Calculations on Cr_Hf in Hf₃₃.₃₃O₆₆.₆₇ glass (at.%) with hybrid DFT (HSE06) (remark: this method failed its lab check; a learned potential made the glass) yield a σ of ε(+1/0) − E_VBM over sites of 0.37 eV, a σ of ε(0/-1) − E_VBM over sites of 0.19 eV, a σ of ε(-1/-2) − E_VBM over sites of 0.14 eV and a σ of ε(+1/-1) − E_VBM over sites of 0.16 eV.
With DFT (r2SCAN), we obtain for LaRhGe (P2₁/c) a density of states at the Fermi energy of 0.27 per eV per atom.
Calculations on TlMn₃(BO₃)₄ (C2) with r2SCAN+U yield a NN B–O separation of 1.36 angstrom, a NN Mn–O separation of 1.90 angstrom and a NN Tl–O separation of 2.30 angstrom.
With r2SCAN+rVV10, we obtain for K₆O₂S (C2/m) an energy separation between the two highest valence bands of 0.00 eV.
With r2SCAN+U, we obtain for SrBiMn₂O₆ (Cm) an atomic volume of 12 Å^3/atom.
With r2SCAN+rVV10, we obtain for RuCu₃Al₄ (P4/mmm) an atomic volume of 13 Å^3/atom.
Calculations on K2GeSe3 (P-1) with r2SCAN+rVV10 shifted to the HSE06 gap yield a direct optical absorption onset E_onset at 1 μm⁻¹ of 2.86 eV, a theoretical optical absorption onset relative to Eg of 0.20 eV, a direct optical absorption onset E_onset at 10 μm⁻¹ of 3.31 eV, an optical absorption coefficient for vertical transitions at a wavelength of 589 nm of 0.00 per μm and an ideal solar conversion efficiency of a 0.5 micron thick PV cell without phonon-assisted absorption of 6.1 %.
Calculations on holes in Hg₂ZnS₃ (Cmc2₁) with HSE06 with spin–orbit coupling yield a maximum PF/τ at 300 K with a Seebeck coefficient of at least 100 μV/K in magnitude of 7.6 ×10¹⁰ W/(m K² s).
With DFT (r2SCAN), we obtain for HfTiCAs (P6̄m2) a product of resistivity and electron mean free path along the least favourable axis of 22.7 ×10⁻¹⁶ Ω m².
With DFT (r2SCAN), we obtain for La₂Pt₄Zn₅ (Fmmm) an unscreened intraband plasma energy of 3.32 eV, a minimum unscreened plasma energy over polarizations of 3.12 eV, a lowest plasmon energy of 10.66 eV, a plasmonic FOM (−Re ε/Im ε) at 633 nm of 0.36, an opaque-surface solar absorptance α_sol of 41 % and a fraction of daylight transmitted by a 10-nm-thick film of 34 %.
Calculations on Cu₂HgCl₄ (P4̄2m) with DFT (r2SCAN) yield a theoretical Eg^dir (with SOC) of 0.28 eV.
Calculations on LiIrS₂ (P3m1) with DFT-PBEsol yield a lowest zone-center optical phonon frequency (negative if imaginary) of 182.1 cm⁻¹.
Calculations on Ca₃Zr₂TiN₆ (C2/m) with DFT (r2SCAN) yield a crystal density of 4.732 g/cc, a ⟨dNN⟩ of 2.249 angstrom, an a-axis lattice constant of 5.632 angstrom, a lattice parameter b of 9.756 angstrom, a lattice constant c of 5.860 angstrom and a cell angle beta (conventional cell) of 108.7 °.
Calculations on Rh₆Zn₅Ga (Cmmm) with phonons alone in PBEsol, at 300 K yield an electron λ_mfp(300 K) of 21.6 nm.
With DFT (r2SCAN), we obtain for the (10-11) surface of SrIr2O6 (P-31m) a surface energy γ of 0.9 J/m^2.
Calculations on In substituting for Al (site 1 of 3) in MnAl6 (Cmcm) (1 in 24) with DFT (r2SCAN) yield an energy of substitution of 1.0 eV.